Simulation summary

Compound; Space group; Method; Volume of the unit cell [Å³]; Number of atoms in the cell; Volume per atom [Å³]
Mn2HF3; P2/m; r2SCAN+U; 148.7; 12; 12.39